DFT results

Within HSE06, InGaSeS₂ (Cc) is found to have a highest vibration at Γ, without the longitudinal shift, in HSE06 of 387 cm⁻¹, a strength of the strongest infrared line in HSE06 of 365 km/mol per formula unit, a strength per volume of all the infrared lines in HSE06 of 10.96 km/mol per Å³, a share of the strongest infrared line in the strength of all, in HSE06 of 26 % and a frequency of the strongest infrared line in HSE06 of 282 cm⁻¹.
BaSrCeO4 (Pmc21) was studied in HSE06, where its highest vibration at Γ, without the longitudinal shift, in HSE06 equals 576 cm⁻¹, its strength of the strongest infrared line in HSE06 equals 1060 km/mol per formula unit, its strength per volume of all the infrared lines in HSE06 equals 46.80 km/mol per Å³ and its share of the strongest infrared line in the strength of all, in HSE06 equals 19 %.
Within HSE06, MnGe₂O₆ (P4₂/mnm) is found to have a highest vibration at Γ, without the longitudinal shift, in HSE06 of 846 cm⁻¹, a strength of the strongest infrared line in HSE06 of 3213 km/mol per formula unit, a strength per volume of all the infrared lines in HSE06 of 115.75 km/mol per Å³, a share of the strongest infrared line in the strength of all, in HSE06 of 33 % and a frequency of the strongest infrared line in HSE06 of 524 cm⁻¹.